Calculated properties

- ordered CuS0.5Te0.5 [P-4m2, #115], +2.4% biaxial strain in the (100) plane, other dimensions held: HSE06 theoretical bandgap energy 0.0 eV
- In2BiSbTe4 [P2/m, #10], neutral V_Bi, 32-atom cell, from the pure elements: PBEsol (remark: doubtful) E_form 0.4 eV
- AgInTeS [Cc, #9], V_Ag, in the growth that favours it most: r²SCAN+rVV10 with HSE06 band edges defect formation energy with E_F halfway between the VBM and CBM 0.39 eV
- BaAg2ZrF8 [P2/m, #10]: r2SCAN C11 50.2 GPa, C12 34.7 GPa, C13 29.1 GPa, C22 114 GPa, C23 36.1 GPa, C33 64.8 GPa
- C12H19N3O4 [Pc]: r²SCAN+rVV10 energy above the ground-state hull 209 meV per atom, cohesive energy per atom 4.55 eV per atom, ρ_calc 1.37 g/cm³
- TiRh2In [P4/mmm, #123]: HSE06 lowest zone-centre optic mode frequency (negative when imaginary) 121.4 1/cm
- amorphous Sb35Se65: r²SCAN+rVV10 density d 5.13 g/cm³
- A15 V3Sn, -1.5% uniaxial strain along [110]: PET-MAD-S 1.6 (machine-learned potential) lowest zone-centre optic mode frequency (negative when imaginary) 76.91 1/cm
- Pt3Te8(10-11) slab [R-3, #148]: r²SCAN+rVV10 specific surface energy 0.5 J m⁻²
- KC2O4N5·2H2O [P1]: r²SCAN+rVV10 nearest-neighbour O–H distance 0.97 Å, nearest-neighbour O–N distance 1.22 Å, nearest-neighbour C–N distance 1.33 Å, minimum N–N interatomic distance 1.34 Å, nearest-neighbour K–O distance 2.67 Å
- LuZr2Ti3CuTe2 [Amm2, #38]: r²SCAN+rVV10 shear modulus of elasticity 53 GPa, Young's modulus 133 GPa
- TiPbC2 [P3m1]: rev-vdW-DF2 N(E) within ~0.4 eV of E_F 0.274 states/eV per atom